DFT results

PET-OMAD-S (machine-learned potential) gives scheelite-type PbWO4 (I41/a) a conventional cell volume of 356.4 Å³ and a number of formula units Z of 4. r2SCAN-L gives AlB2-type uranium diboride a unit cell volume (3 atoms) of 33.45 Å³.